ScTlSe2 [P63/mmc]
functional: PBEsol
volume of the unit cell: 199.5 Å³
number of formula units Z: 2

Ag2CdSnTe4 [I-42m]
functional: vdW-DF3-opt2
volume of the unit cell (Z = 2): 536.7 Å³

layered LiVO2
functional: r2SCANh
volume of the unit cell (hexagonal axes): 106.1 Å³
number of atoms in the cell: 12
volume per atom: 8.840 Å³

luzonite-type InGa3P4
functional: PBEsol
volume of the unit cell: 171.0 Å³
number of formula units Z: 1
volume per atom: 21.38 Å³

BaHfV2O8 [P-3m1]
functional: SCAN
volume of the unit cell: 197.3 Å³
number of atoms in the cell: 12
volume per atom: 16.44 Å³

InGaS3 [Cc]
functional: PET-OMAD-S (machine-learned potential)
volume of the unit cell: 475.9 Å³
number of atoms in the cell: 20

InGaAl4N2As4 [Cm]
functional: r2SCAN
volume of the unit cell: 465.6 Å³
number of atoms in the cell: 24

Co2IrPd2Si5 [P4mm]
functional: r2SCAN
volume of the unit cell (10 atoms): 123.8 Å³
volume per atom: 12.38 Å³

Cd2OFCl [Cmme]
functional: PBE
volume of the unit cell (20 atoms): 474.5 Å³

D019 MoIr3
functional: OFR2
volume of the unit cell (8 atoms): 114.4 Å³
volume per atom: 14.30 Å³

ZrSSe [P3m1]
functional: PET-OMAD-S+D3(BJ) (machine-learned potential)
volume of the unit cell (Z = 1): 64.56 Å³

B9P11 [Pm]
functional: r2SCAN+rVV10
volume of the unit cell (20 atoms): 263.4 Å³

Ga5AlP4As2 [P3m1]
functional: PET-MAD-S 1.6 (machine-learned potential)
volume of the unit cell: 255.5 Å³
number of atoms in the cell: 12

La2CdZnSb2O2 [P-4m2]
functional: PBEsol
volume of the unit cell (8 atoms): 171.8 Å³

Rb2InAlS4 [P2/m]
functional: PBEsol
volume of the unit cell (8 atoms): 184.5 Å³

SiZrO4 [I-4m2]
functional: SevenNet-l3i5 (machine-learned potential)
volume of the unit cell (12 atoms): 142.2 Å³

anatase hafnium(IV) oxide
functional: MACE-MPA-0 (machine-learned potential)
volume of the unit cell (12 atoms): 171.0 Å³

AgPdNbO4 [P21/m]
functional: r2SCAN
volume of the unit cell: 373.5 Å³
number of atoms in the cell: 28

HfTaN2 [P-6m2]
functional: PBE
volume of the unit cell (4 atoms): 44.83 Å³

Al4PAs2Sb [P-42m]
functional: LDA
volume of the unit cell: 185.3 Å³
number of formula units Z: 1

BaAuZn2Si [I4mm]
functional: MACE-MPA-0 (machine-learned potential)
volume of the unit cell (10 atoms): 220.1 Å³

Mg2CdZnS4 [Pm]
functional: HSEsol
volume of the unit cell (8 atoms): 176.6 Å³

BNT (NaBiTi2O6) [Pmc21]
functional: r2SCAN
volume of the unit cell: 232.0 Å³
number of atoms in the cell: 20

Lu2Cr7N9 [P-3m1]
functional: HSE06
volume of the unit cell (Z = 1): 176.0 Å³